1. Hf2AgC (Cmcm): DFT (r2SCAN) optical absorption per unit volume of a small spherical particle in water between 400 and 700 nm 19 μm²/μm³, optical absorption per unit volume of a small spherical particle in water between 700 and 1350 nm 5.8 μm²/μm³
2. MoP (Pnma): DFT (r2SCAN) optical absorption per unit volume of a small spherical particle in water between 400 and 700 nm 12 μm²/μm³, optical absorption per unit volume of a small spherical particle in water between 700 and 1350 nm 3.8 μm²/μm³